## ErIr2Al3 (P6/mmm, no. 191)
r2SCAN results
conventional cell volume: 406.6 Å³
number of atoms in the cell: 24

## CsKMnF2Cl4 (I-4m2, no. 119)
r2SCAN+rVV10 results
conventional cell volume (18 atoms): 441.8 Å³

## SiGe3N4O2 (P1)
r2SCAN results
conventional cell volume (10 atoms): 133.1 Å³

## Hg2GeSiAs4 (Fmm2)
r2SCAN results
conventional cell volume: 798.8 Å³
number of atoms in the cell: 32